First-principles data

BeBO3 [P2/c]; PBE; total magnetic moment 1.0 μB per formula unit